Simulation summary

r²SCAN0 run on perovskite NaMnF3 finished: volume of the unit cell = 247.2 Å³, number of atoms in the cell = 20
PET-OMat-S (machine-learned potential) run on Ti2ZrVO8 [#21] finished: volume of the unit cell (24 atoms) = 297.4 Å³
LDA run on AlGaSe3 [#155] finished: volume of the unit cell (hexagonal axes, Z = 6) = 617.0 Å³
r²SCAN+D3(BJ) run on YLuCl2Br4 [C2] finished: volume of the unit cell = 525.0 Å³, number of formula units Z = 2
HSE06+D3 run on B2AsP [#122] finished: volume of the unit cell = 194.7 Å³, number of atoms in the cell = 16
r²SCAN+rVV10 run on K3DyY2S6 [#12] finished: volume of the unit cell (24 atoms) = 610.8 Å³
PBEsol run on CuAlMo2Se8 [#3] finished: volume of the unit cell (Z = 1) = 235.9 Å³, volume per atom = 19.66 Å³
r²SCAN+rVV10 run on Ac2GeCl2 [#164] finished: volume of the unit cell = 157.1 Å³, number of formula units Z = 1, volume per atom = 31.42 Å³
BEEF-vdW run on Au2Ag6Bi [#71] finished: volume of the unit cell = 361.7 Å³, number of atoms in the cell = 18
PET-OMat-S (machine-learned potential) run on CaF2 [Fm-3m] finished: volume of the unit cell = 167.9 Å³, number of atoms in the cell = 12, volume per atom = 13.99 Å³
PET-MAD-S 1.6 (machine-learned potential) run on Cd2SnGeAs4 [I-4] finished: volume of the unit cell = 428.7 Å³, number of formula units Z = 2
PBEsol run on Pb7Si3 [R3m] finished: volume of the unit cell (hexagonal axes) = 992.7 Å³, number of atoms in the cell = 30, volume per atom = 33.09 Å³
PET-MAD-S 1.6 (machine-learned potential) run on high-temperature clinoenstatite (MgSiO3) [#15] finished: volume of the unit cell (40 atoms) = 430.5 Å³
r²SCAN+rVV10 run on Li4CeSi2 [#166] finished: volume of the unit cell (hexagonal axes) = 379.9 Å³, number of atoms in the cell = 21
r²SCAN+D3(BJ) run on ZnCd3TeSe3 [#160] finished: volume of the unit cell (hexagonal axes) = 677.1 Å³, number of formula units Z = 3
PBE+D3(BJ) run on 3R-NbS2 finished: volume of the unit cell (hexagonal axes) = 167.2 Å³, number of formula units Z = 3
r2SCAN run on WNiP [#62] finished: volume of the unit cell = 146.3 Å³, number of formula units Z = 4, volume per atom = 12.19 Å³
r2SCAN run on Al2PSb [#156] finished: volume of the unit cell = 98.89 Å³, number of formula units Z = 1
r2SCAN run on Ca4Si3B18 [I-4m2] finished: volume of the unit cell = 585.5 Å³, number of atoms in the cell = 50, volume per atom = 11.71 Å³
PBEsol run on Au [#225] finished: volume of the unit cell = 68.08 Å³, number of atoms in the cell = 4
r2SCAN run on Gd2YPt2CuIn3 [#38] finished: volume of the unit cell = 388.4 Å³, number of atoms in the cell = 18
r²SCAN+rVV10 run on BaCuP [P63/mmc] finished: volume of the unit cell = 137.9 Å³, number of formula units Z = 2, volume per atom = 22.99 Å³
optPBE-vdW run on BaPtF6 [#166] finished: volume of the unit cell (hexagonal axes) = 364.4 Å³, number of formula units Z = 3
MACE-MPA-0 (machine-learned potential) run on ScAlO3 [#9] finished: volume of the unit cell = 298.1 Å³, number of atoms in the cell = 20